Computed values

crystal & symmetry & system & method & E_vac − E_CBM [eV] \\
\hline
Al3AsSb2 & P63mc & (10-10) surface, 11.0 Å film & hybrid DFT (HSE06) & 3.86 \\
Rb3YF6(110) surface & Fm-3m & 2 F termination above Rb3YF2, from the bulk band edges & hybrid DFT (HSE06) & 0.99 \\